First-principles data

r2SCAN+rVV10 gives triclinic La5Te7 [#2] a total spin moment of 0.00 μB/formula unit.
r2SCAN predicts that rhombohedral Y6N [#148] has a total spin moment of 0.00 μB/formula unit.
r2SCAN gives Cd6Nb6O19Se2 [I-42d] a total spin moment of 0.00 μB/formula unit.
PBEsol predicts that monoclinic Li4Ag2In [#12] has a total spin moment of 0.00 μB/formula unit.
r2SCAN gives Eu(SO4)(OH) [P21/c] a total spin moment of 6.0 μB/formula unit.
r2SCAN+U+rVV10 gives monoclinic V3SI3Br4 [#8] a total spin moment of 6.00 μB/formula unit.
r2SCAN predicts that orthorhombic ReAl3 [#71] has a total spin moment of 0.00 μB/formula unit.
r2SCAN+U predicts that orthorhombic manganese(III) arsenate (MnAsO4) [#62] has a total spin moment of 0.00 μB/formula unit.
r2SCAN+rVV10 gives tetragonal indium bismuthide (InBi) [#136] a total spin moment of 0.00 μB/formula unit.
PBE gives cubic Co5Ni5B2 [#216] (remark: another spin order may be lower) a total spin moment of 8.12 μB/formula unit.
PBEsol gives rhombohedral KFeF6 [#148] (remark: another spin order may be lower) a total spin moment of 3.00 μB/formula unit.
r2SCAN predicts that orthorhombic Co7Ge [#65] has a total spin moment of 12.89 μB/formula unit.
r2SCAN predicts that L21 Ir2MnGa has a total spin moment of 0.00 μB/formula unit.
HSE06 gives tetragonal Fe2AgGa3 [#123] (remark: doubtful: it relaxed to a cell whose proportions differ from the given one's by over 8%; another spin order may be lower) a total spin moment of 4.99 μB/formula unit.
r2SCAN predicts that trigonal TlHg2Nb3O10 [#156] has a total spin moment of 0.00 μB/formula unit.
r2SCAN predicts that tetragonal TlCuCd2Sb2S6 [#121] has a total spin moment of 0.00 μB/formula unit.
r2SCAN predicts that PdSi15C16 [I-42m] has a total spin moment of 0.00 μB/formula unit.
r2SCAN predicts that La3Ga [P63/mmc] has a total spin moment of 0.00 μB/formula unit.
r2SCAN gives tetragonal La9In4 [#87] (remark: the magnetic order is undecided) a total spin moment of 0.76 μB/formula unit.
HSE06 predicts that trigonal SrCu2S2 [#164] has a total spin moment of 0.00 μB/formula unit.
r2SCAN+rVV10 gives rhombohedral Ca2PI [#166] a total spin moment of 0.00 μB/formula unit.
r2SCAN+U predicts that monoclinic MnSi2B2O8 [#14] (remark: the magnetic order is undecided) has a total spin moment of 0.00 μB/formula unit.
r2SCAN+U+rVV10 predicts that trigonal vanadium(II) fluoride (VF2) [#164] has a total spin moment of 0.00 μB/formula unit.
r2SCAN predicts that tetragonal Mn2Os2Al [#139] has a total spin moment of 0.00 μB/formula unit.